DFT results

## mitrofanovite Pt$_3$Te$_4$
LDA results
N(E) within ~0.2 eV of E$_F$: 0.336 states/eV per atom

## CaLi [Pm-3m]
GGA-PBEsol results
N(E) within ~0.2 eV of E$_F$: 0.940 states/eV per atom
average Fermi velocity: 5.257 10⁵ m/s
polycrystalline shear modulus in the Voigt-Reuss-Hill approximation: 9.03 GPa
polycrystalline Young's modulus (Hill): 23.04 GPa
elastic stiffness coefficient c$_{11}$: 24.36 GPa
elastic stiffness coefficient c$_{12}$: 13.49 GPa

## Y$_2$ScAg$_3$ [P4/mmm], on the lattice of Y2ScCu3
BEEF-vdW results
N(E) within ~0.2 eV of E$_F$: 0.755 states/eV per atom

## VMo$_4$ [C2/m], (010)-oriented surface, 4.4 Å film
GGA-PBEsol results
N(E) within ~0.2 eV of E$_F$: 1.192 states/eV per atom

## SrPtAuIn [R3m]
AM05 results
N(E) within ~0.2 eV of E$_F$: 0.430 states/eV per atom
average Fermi velocity: 7.444 10⁵ m/s

## Nb6InSn [Pm-3], +2% uniaxial strain along [001]
OFR2 results
N(E) within ~0.2 eV of E$_F$: 1.417 states/eV per atom

## B2 AgSc [Pm-3m], +1% biaxial strain in the (001) plane
LDA results
N(E) within ~0.2 eV of E$_F$: 0.878 states/eV per atom
average Fermi velocity: 4.268 10⁵ m/s
strain energy E$_s$: 0.715 meV/atom
average in-plane stress (tensile positive): 0.824 GPa

## Ru3Ni5 [Cmmm]
LDA results
N(E) within ~0.2 eV of E$_F$: 1.627 states/eV per atom

## Ti$_3$NbMn$_4$ [Pmmm], +6.75% shear strain between [010] and [100]
revTPSS results
N(E) within ~0.2 eV of E$_F$: 0.978 states/eV per atom

## inverse Heusler Mn$_2$RuSn, -1.5% biaxial strain in the (111) plane
optB86b-vdW+SOC results
N(E) within ~0.2 eV of E$_F$: 1.237 states/eV per atom
max. atomic spin moment m$_s$: 3.277 Bohr magnetons
maximum on-site orbital magnetic moment (absolute value): 0.047 Bohr magnetons

## ThCr$_2$Ge$_2$ [I4/mmm], at 5 GPa
GGA-PBEsol results
N(E) within ~0.2 eV of E$_F$: 0.757 states/eV per atom
max. atomic spin moment m$_s$: 2.158 Bohr magnetons

## WP [I4$_1$md]
r²SCAN results
N(E) within ~0.2 eV of E$_F$: 0.506 states/eV per atom
average Fermi velocity: 4.972 10⁵ m/s
total-energy difference E − E_Pnma: 12.16 meV/atom

## Sn$_3$ZnSe$_4$ [R-3m]
HSE06 results
N(E) within ~0.2 eV of E$_F$: 0.038 states/eV per atom

## Y$_2$AgSi [Fm-3m]
HSE06 results
N(E) within ~0.2 eV of E$_F$: 0.484 states/eV per atom
average Fermi velocity: 4.518 10⁵ m/s

## NiCu$_2$Zn [P4/mmm]
WC results
N(E) within ~0.2 eV of E$_F$: 0.280 states/eV per atom